DFT results

Pd2ZnAl intermetallic in Fm-3m by r²SCAN -> states at the Fermi level per eV per atom of its element (Pd 4d) 0.24, states at the Fermi level per eV per atom of its element (Zn 3d) 0.009, states at the Fermi level per eV per atom of its element (Al 3p) 0.48
Hf2TaPd in P4/mmm by r²SCAN -> states at the Fermi level per eV per atom of its element (Hf 5d) 0.60, states at the Fermi level per eV per atom of its element (Ta 5d) 0.78, states at the Fermi level per eV per atom of its element (Pd 4d) 0.17
ordered MgIn0.75Al0.25 in P4/mmm by r²SCAN -> states at the Fermi level per eV per atom of its element (In 5s) 0.12, states at the Fermi level per eV per atom of its element (In 5p) 0.41, states at the Fermi level per eV per atom of its element (Al 3p) 0.43
YbAuBi intermetallic in P6_3mc by r2SCAN+rVV10 -> states at the Fermi level per eV per atom of its element (Yb 5d) 0.20, states at the Fermi level per eV per atom of its element (Yb 4f) 0.17, states at the Fermi level per eV per atom of its element (Au 5d) 0.039, states at the Fermi level per eV per atom of its element (Bi 6s) 0.036, states at the Fermi level per eV per atom of its element (Bi 6p) 0.12
Ta4Nb3Sn in P4/mmm by r²SCAN -> states at the Fermi level per eV per atom of its element (Ta 5d) 0.96, states at the Fermi level per eV per atom of its element (Nb 4d) 0.90, states at the Fermi level per eV per atom of its element (Sn 5s) 0.074, states at the Fermi level per eV per atom of its element (Sn 5p) 0.21
Pt2InSn intermetallic in Pmmn by r²SCAN -> states at the Fermi level per eV per atom of its element (Pt 5d) 0.19, states at the Fermi level per eV per atom of its element (In 5s) 0.070, states at the Fermi level per eV per atom of its element (In 5p) 0.33, states at the Fermi level per eV per atom of its element (Sn 5s) 0.068, states at the Fermi level per eV per atom of its element (Sn 5p) 0.40
Bi2Cu2InO4S2 in I4/mmm by r2SCAN+rVV10 -> states at the Fermi level per eV per atom of its element (S 3p) 0.63
La2GaSi (lanthanum gallium silicide) in P2_1/m by r²SCAN -> states at the Fermi level per eV per atom of its element (La 5d) 0.58, states at the Fermi level per eV per atom of its element (La 4f) 0.050, states at the Fermi level per eV per atom of its element (Ga 4s) 0.006, states at the Fermi level per eV per atom of its element (Ga 4p) 0.16, states at the Fermi level per eV per atom of its element (Si 3p) 0.090
HfZn2 intermetallic in P-62m by r²SCAN -> states at the Fermi level per eV per atom of its element (Hf 5d) 0.40, states at the Fermi level per eV per atom of its element (Zn 3d) 0.006
Sc4Rh5In intermetallic in P4/mmm by r²SCAN -> states at the Fermi level per eV per atom of its element (Sc 3d) 0.17, states at the Fermi level per eV per atom of its element (Rh 4d) 0.18, states at the Fermi level per eV per atom of its element (In 5s) 0.008, states at the Fermi level per eV per atom of its element (In 5p) 0.19
TaMn4Ni15 intermetallic in P4/mmm by r²SCAN -> states at the Fermi level per eV per atom of its element (Ta 5d) 0.31, states at the Fermi level per eV per atom of its element (Mn 3d) 0.14, states at the Fermi level per eV per atom of its element (Ni 3d) 0.47
Ir3Zn5 intermetallic in Cmmm by r²SCAN -> states at the Fermi level per eV per atom of its element (Ir 5d) 0.59, states at the Fermi level per eV per atom of its element (Zn 3d) 0.014
Ti3Ni12Ga intermetallic in P-6m2 by r²SCAN -> states at the Fermi level per eV per atom of its element (Ti 3d) 0.080, states at the Fermi level per eV per atom of its element (Ni 3d) 0.63, states at the Fermi level per eV per atom of its element (Ga 4s) 0.010, states at the Fermi level per eV per atom of its element (Ga 4p) 0.052
Y4Mg5Ag intermetallic in C2/m by r²SCAN -> states at the Fermi level per eV per atom of its element (Y 4d) 1.27, states at the Fermi level per eV per atom of its element (Ag 4d) 0.065
La2Zn4InSi3 (lanthanum zinc indium silicide) in P-4m2 by r²SCAN -> states at the Fermi level per eV per atom of its element (La 5d) 0.53, states at the Fermi level per eV per atom of its element (La 4f) 0.13, states at the Fermi level per eV per atom of its element (Zn 3d) 0.008, states at the Fermi level per eV per atom of its element (In 5s) 0.038, states at the Fermi level per eV per atom of its element (In 5p) 0.24, states at the Fermi level per eV per atom of its element (Si 3p) 0.14
Sr3Pd6As4P2 in Immm by r²SCAN -> states at the Fermi level per eV per atom of its element (Sr 4d) 0.24, states at the Fermi level per eV per atom of its element (Pd 4d) 0.33, states at the Fermi level per eV per atom of its element (As 4s) 0.037, states at the Fermi level per eV per atom of its element (As 4p) 0.40, states at the Fermi level per eV per atom of its element (P 3p) 0.32